Simulation summary

WMoSe3S (P-6m2)
functional: r²SCAN shifted to the HSE06 gap + SOC
refractive index at long wavelengths: 3.52
electronic permittivity: 12.4
refractive index at 589 nm: 4.37
birefringence at long wavelengths: 0.747
birefringence at 589 nm: 1.499
onset of direct absorption at 1 per μm: 1.64 eV

AlAs2Nb5 (I4/mcm)
functional: r2SCAN
states at the Fermi level per eV per atom of its element (Nb 4d): 0.64
states at the Fermi level per eV per atom of its element (Al 3p): 0.14
states at the Fermi level per eV per atom of its element (As 4s): 0.011
states at the Fermi level per eV per atom of its element (As 4p): 0.089